Computed values

r2SCAN with HSE06 band edges run on KPt₂S₃ (space group R3̄m), F(S) center, in the growth that favours it most finished: formation energy (charge +1, Fermi level at VBM) = 1.51 eV, formation energy (charge 0, Fermi level at VBM) = 2.52 eV, formation energy (charge -1, Fermi level at VBM) = 4.16 eV
r2SCAN with HSE06 band edges run on Ba(ClO₃)₂·H₂O (space group C2/c), F(O) center, site 4e at 0 0.8 0.25, in equilibrium with the phases into which the crystal would decompose (remark: further charges may be stable) finished: formation energy (charge +1, Fermi level at VBM) = 0.10 eV, formation energy (charge 0, Fermi level at VBM) = 2.90 eV, formation energy (charge -1, Fermi level at VBM) = 6.58 eV
r2SCAN with HSE06 band edges run on YBS3O12 (space group C2/c), Mg on Y's site, in the growth that favours it most (remark: further charges may be stable) finished: formation energy (charge 0, Fermi level at VBM) = 1.60 eV, formation energy (charge -1, Fermi level at VBM) = 3.67 eV
r2SCAN with HSE06 band edges run on Ru₂Si₃ (space group Pbcn), In(Si) center, site 8d at 0.13 0.4 0.4, in the growth that favours it most finished: formation energy (charge 0, Fermi level at VBM) = 1.61 eV, formation energy (charge -1, Fermi level at VBM) = 1.61 eV
r2SCAN+rVV10 with HSE06 band edges run on Bi₄Se₃S₃ (space group Pmc2₁), N(S) center, site 2a at 0 0.31 0.87, in the growth that favours it most (remark: further charges may be stable) finished: formation energy (charge +3, Fermi level at VBM) = 1.17 eV, formation energy (charge +2, Fermi level at VBM) = 1.86 eV, formation energy (charge +1, Fermi level at VBM) = 2.46 eV, formation energy (charge -1, Fermi level at VBM) = 3.68 eV
r2SCAN with HSE06 band edges run on B-Ta₂O₅ (space group C2/c), Sn(Ta) center, in the growth that favours it most (remark: further charges may be stable) finished: formation energy (charge 0, Fermi level at VBM) = 2.16 eV, formation energy (charge -1, Fermi level at VBM) = 3.09 eV
r2SCAN with HSE06 band edges run on Ba₃Sr₄O₇ (space group Immm), F(O) center, site 4j at 0.5 0 0.07, in the growth that favours it most (remark: further charges may be stable) finished: formation energy (charge +1, Fermi level at VBM) = -3.03 eV, formation energy (charge 0, Fermi level at VBM) = 0.82 eV
r2SCAN+rVV10 with HSE06 band edges run on RbBSe₃ (space group P2₁/c), As(Se) center, site 4e at 0.44 0.68 0.68, in the growth that favours it most finished: formation energy (charge +1, Fermi level at VBM) = 0.40 eV, formation energy (charge 0, Fermi level at VBM) = 0.92 eV, formation energy (charge -1, Fermi level at VBM) = 1.80 eV